Computed values

- N₃Nb₂Ta (#71): r2SCAN volume of the unit cell (Z = 2) 129.1 Å³
- Cl₆Cu₃Rh (#148): r2SCAN volume of the unit cell (hexagonal axes, 30 atoms) 646.5 Å³
- Mg₂SeTe (#166): rMS-RPBEl cell volume (hexagonal axes) 286.5 Å³, number of formula units Z 3
- Ge₃N₈Si₃ (#6): revPBE+D3(BJ) unit cell volume 158.6 Å³, number of formula units Z 1, volume per atom 11.33 Å³
- ordered LaPd₂Ga₀.₅Al₁.₅ (#115): AM05 conventional cell volume (10 atoms) 192.1 Å³
- NbRu2Al (Fm-3m): RPBE conventional cell volume (Z = 4) 241.0 Å³, volume per atom 15.06 Å³
- LiBiF₆ (lithium hexafluorobismuthate) (#148): r2SCAN unit-cell volume (hexagonal axes, 24 atoms) 302.5 Å³
- AuNZr₃ (#221): r2SCAN volume of the conventional unit cell (5 atoms) 87.85 Å³
- cubic perovskite SrCoO3 (Pm-3m): PBE cell volume 56.26 Å³, number of atoms in the cell 5, volume per atom 11.25 Å³
- rutile germania (#136): rigid-ion Morse (force field) conventional cell volume (6 atoms) 56.42 Å³, volume per atom 9.404 Å³
- BiPt₂Sc₅ (#63): r2SCAN volume of the unit cell 680.0 Å³, number of atoms in the cell 32, volume per atom 21.25 Å³
- zeta-FeZn₁₃: AM05 volume of the unit cell (Z = 2) 371.1 Å³
- Ta5Al (Cmmm): r2SCAN-L unit cell volume 213.1 Å³, number of formula units Z 2
- Hf2NiS4 (Cm): r2SCAN unit cell volume (14 atoms) 265.6 Å³, volume per atom 18.97 Å³
- K₂Nd₁₈Te₂₁ (#189): r2SCAN+rVV10 volume of the unit cell 1393 Å³, number of formula units Z 1
- ordered Cs₂.₅K₀.₅As (#187): PET-OMat-S (machine-learned potential) cell volume V (8 atoms) 392.2 Å³, volume per atom 49.02 Å³
- Ca4PbTeSe4 (I4/m): r2SCAN volume of the conventional unit cell 563.3 Å³, number of atoms in the cell 20
- NaLiTa2S4 (P-3m1): PET-OMAD-S (machine-learned potential) cell volume 130.6 Å³, number of formula units Z 1
- Co₂O₆Sr₃ (#71): r2SCAN volume of the conventional unit cell 295.9 Å³, number of atoms in the cell 22
- Ce₃Pr (#221): r2SCAN cell volume (4 atoms) 129.8 Å³
- AgPtO3 (Cmmm): r2SCAN unit-cell volume (20 atoms) 241.0 Å³, volume per atom 12.05 Å³
- As₂BaBeSr (#8): r2SCAN cell volume 576.2 Å³, number of formula units Z 4
- Au₂LiNaPb₂Te₄ (#3): optB88-vdW volume of the conventional unit cell 317.8 Å³, number of formula units Z 1
- ordered Hf₀.₅Zr₀.₅O₂ (#7): PBE volume of the unit cell (12 atoms) 137.5 Å³